First-principles data

SnTeSe3 (P63mc) by r2SCAN+rVV10 => interband ε2 (3 eV) 22, interband ε2 (5 eV) 3.9
Sr2Ag3 (Immm) by r2SCAN => interband ε2 (3 eV) 3.6, interband ε2 (5 eV) 3.0
LiLuPtPb (F-43m) by r2SCAN => interband ε2 (0.5 eV) 13, interband ε2 (0.75 eV) 14, interband ε2 (1 eV) 12, interband ε2 (1.25 eV) 11, interband ε2 (1.5 eV) 13, interband ε2 (2 eV) 20
BaCu3 (P63/mmc) by r2SCAN => interband ε2 (3 eV) 6.3, interband ε2 (5 eV) 4.4
Ga2Au2ScCa (P-3m1) by r2SCAN => interband ε2 (0.5 eV) 17, interband ε2 (0.75 eV) 17, interband ε2 (1 eV) 15, interband ε2 (1.25 eV) 11, interband ε2 (1.5 eV) 15, interband ε2 (2 eV) 19
Sc5Nb (Cmmm) by r2SCAN => interband ε2 (3 eV) 11, interband ε2 (5 eV) 4.2
BaRh6As4 (P-6m2) by r2SCAN => interband ε2 (0.5 eV) 53, interband ε2 (0.75 eV) 28, interband ε2 (1 eV) 22, interband ε2 (1.25 eV) 19, interband ε2 (1.5 eV) 27, interband ε2 (2 eV) 22
BaRhPt2In4 (R-3m) by r2SCAN => interband ε2 (0.5 eV) 27, interband ε2 (0.75 eV) 36, interband ε2 (1 eV) 29, interband ε2 (1.25 eV) 24, interband ε2 (1.5 eV) 19, interband ε2 (2 eV) 12
Rh6WTa (P4/mmm) by r2SCAN => interband ε2 (0.5 eV) 13, interband ε2 (0.75 eV) 29, interband ε2 (1 eV) 44, interband ε2 (1.25 eV) 42, interband ε2 (1.5 eV) 45, interband ε2 (2 eV) 44
AlIrSi (Amm2) by r2SCAN => interband ε2 (0.5 eV) 17, interband ε2 (0.75 eV) 20, interband ε2 (1 eV) 16, interband ε2 (1.25 eV) 14, interband ε2 (1.5 eV) 15, interband ε2 (2 eV) 15
AlTi2B2 (Cmmm) by r2SCAN => interband ε2 (0.5 eV) 32, interband ε2 (0.75 eV) 30, interband ε2 (1 eV) 30, interband ε2 (1.25 eV) 26, interband ε2 (1.5 eV) 23, interband ε2 (2 eV) 16
Cu2BaSi2 (Cmcm) by r2SCAN => interband ε2 (3 eV) 10, interband ε2 (5 eV) 6.0
La6Ge3I5 (C2/m) by r2SCAN+rVV10 => interband ε2 (0.5 eV) 1.1, interband ε2 (0.75 eV) 1.8, interband ε2 (1 eV) 4.5, interband ε2 (1.25 eV) 7.2, interband ε2 (1.5 eV) 5.8, interband ε2 (2 eV) 5.2
YGeS (P4/nmm) by r2SCAN => interband ε2 (0.5 eV) 4.6, interband ε2 (0.75 eV) 2.7, interband ε2 (1 eV) 2.9, interband ε2 (1.25 eV) 7.9, interband ε2 (1.5 eV) 14, interband ε2 (2 eV) 4.3
Nb3Ti3GeSi2 (P-62m) by r2SCAN => interband ε2 (0.5 eV) 69, interband ε2 (0.75 eV) 41, interband ε2 (1 eV) 36, interband ε2 (1.25 eV) 28, interband ε2 (1.5 eV) 35, interband ε2 (2 eV) 29
Ba2MgZn3Ge4 (P-4m2) by r2SCAN => interband ε2 (3 eV) 19, interband ε2 (5 eV) 7.2
RhYSi (P21/c) by r2SCAN => interband ε2 (3 eV) 12, interband ε2 (5 eV) 7.8
Ir2Y5Ge (I4/mcm) by r2SCAN => interband ε2 (3 eV) 13, interband ε2 (5 eV) 7.1
AlPd4NiP (P4/mmm) by r2SCAN => interband ε2 (3 eV) 10, interband ε2 (5 eV) 6.0
Ag12Sr (I4/mmm) by r2SCAN => interband ε2 (0.5 eV) 97, interband ε2 (0.75 eV) 63, interband ε2 (1 eV) 38, interband ε2 (1.25 eV) 16, interband ε2 (1.5 eV) 9.6, interband ε2 (2 eV) 4.1
Mg4Ag3In2 (C2/m) by r2SCAN => interband ε2 (3 eV) 7.4, interband ε2 (5 eV) 1.9
SnMg4 (Imma) by r2SCAN => interband ε2 (0.5 eV) 124, interband ε2 (0.75 eV) 115, interband ε2 (1 eV) 68, interband ε2 (1.25 eV) 55, interband ε2 (1.5 eV) 44, interband ε2 (2 eV) 23
Zr6C3O2 (C2/m) by r2SCAN => interband ε2 (0.5 eV) 62, interband ε2 (0.75 eV) 51, interband ε2 (1 eV) 43, interband ε2 (1.25 eV) 31, interband ε2 (1.5 eV) 23, interband ε2 (2 eV) 14
AuMgYb (Pnma) by r2SCAN => interband ε2 (0.5 eV) 97, interband ε2 (0.75 eV) 69, interband ε2 (1 eV) 41, interband ε2 (1.25 eV) 28, interband ε2 (1.5 eV) 25, interband ε2 (2 eV) 15